According to r²SCAN, MgCrB4 in Immm has an E_hull of 29 meV per atom, a cohesion energy of 5.25 eV atom⁻¹, a DOS(EF) of 0.15 per eV per atom, a Sommerfeld constant without mass enhancement of 2.16 mJ/(mol K²) and a calculated density of 3.89 g/cc.
At the r2SCAN+rVV10, harmonic, at constant volume level, Rb3SbSe4 in Pnma shows a r2SCAN harmonic phonon heat capacity at 298 K of 193.6 J/(mol K).
According to PBEsol+DMFT, MoSi2C3 in Imm2 has a Sommerfeld coefficient γ of 9.930 mJ/(mol K²).
At the PBEsol+DMFT level, rhombohedral Ni2Se3 in R-3m (in the unit cell of Pd2Se3) shows a Sommerfeld coefficient γ of 9.910 mJ/(mol K²).
According to r²SCAN, tetragonal BiPd6Sn in P4/mmm has an E_hull of 10 meV per atom, a cohesion energy of 4.13 eV atom⁻¹, a DOS(EF) of 0.38 per eV per atom, a Sommerfeld constant without mass enhancement of 7.20 mJ/(mol K²), a calculated density of 12.05 g/cc and a DFT+SOC formation energy of -0.330 eV atom⁻¹.
At the r²SCAN level, monoclinic CaGe2LaPt in C2/m shows an E_hull of 0.0 meV per atom, a cohesion energy of 4.92 eV atom⁻¹, a DOS(EF) of 0.43 per eV per atom, a Sommerfeld constant without mass enhancement of 5.10 mJ/(mol K²), a calculated density of 7.27 g/cc and a DFT+SOC formation energy of -1.022 eV atom⁻¹.
At the PET-OMAD-S (machine-learned potential) level, A15 Mo3Sn in Pm-3n shows a lowest optical phonon frequency at Γ (imaginary shown as negative) of 112.4 cm^-1, an average linear thermal expansion coefficient at 300 K of 6.685 ×10⁻⁶ K⁻¹, a mode-averaged Grüneisen parameter at T = 300 K of 1.881, an isobaric heat capacity at 300 K of 94.12 J/(mol K) and a standard entropy at 298.15 K of 119.04 J/(mol K).
At the r2SCAN, harmonic level, monoclinic Te3Tl2 in C2/c shows a r2SCAN ratio of the top to the bottom of the first phonon gap (1 if gapless) of 1.32, a vibrational zero-point energy at the r²SCAN level of 11.2 meV per atom and a harmonic vibrational entropy at 298 K from r2SCAN of 304.0 J/(mol K).
According to r²SCAN, cubic C12Fe8La21Si7 in Fm-3m has an E_hull of 7 meV per atom, a cohesion energy of 5.49 eV atom⁻¹, a DOS(EF) of 0.36 per eV per atom, a Sommerfeld constant without mass enhancement of 41.3 mJ/(mol K²) and a calculated density of 5.84 g/cc.
At the r²SCAN level, tetragonal AlNi12Zr3 in P4/mmm shows an E_hull of 20 meV per atom, a cohesion energy of 5.20 eV atom⁻¹, a DOS(EF) of 0.31 per eV per atom, a Sommerfeld constant without mass enhancement of 11.5 mJ/(mol K²) and a calculated density of 8.46 g/cc.
At the r²SCAN level, MgCoRuSn in F-43m shows an E_hull of 94 meV per atom, a cohesion energy of 4.07 eV atom⁻¹, a DOS(EF) of 0.29 per eV per atom, a Sommerfeld constant without mass enhancement of 2.72 mJ/(mol K²), a calculated density of 8.36 g/cc and a DFT+SOC formation energy of -0.066 eV atom⁻¹.
According to r²SCAN, tetragonal Ca3LaMg4 in P4/mmm has an E_hull of 21 meV per atom, a cohesion energy of 2.22 eV atom⁻¹, a DOS(EF) of 0.79 per eV per atom, a Sommerfeld constant without mass enhancement of 14.96 mJ/(mol K²) and a calculated density of 2.35 g/cc.
At the PBEsol+DMFT level, TiWN in P31m shows a Sommerfeld coefficient γ of 3.408 mJ/(mol K²).
According to r²SCAN, Dy4B6O15 in C2/c has an entropy of lattice vibrations at 50 K of 22 J/(mol K), an entropy of lattice vibrations at 100 K of 82 J/(mol K), an entropy of lattice vibrations at 200 K of 215 J/(mol K), an entropy of lattice vibrations at 298 K of 340 J/(mol K), an entropy of lattice vibrations at 600 K of 655 J/(mol K) and an entropy of lattice vibrations at 1000 K of 940 J/(mol K).
At the r²SCAN level, ScCo2Si2 in I4/mmm shows a Cv(50 K) of 11.5 J/(mol K), a Cv(100 K) of 45.0 J/(mol K), a Cv(200 K) of 88.0 J/(mol K), a Cv(298 K) of 105.5 J/(mol K), a Cv(600 K) of 119.5 J/(mol K) and a Cv(1000 K) of 122.5 J/(mol K).
According to PBEsol+DMFT, monoclinic Hf2Se4Te2V in C2/m (external pressure of 3 GPa) has a Sommerfeld coefficient γ of 52.083 mJ/(mol K²).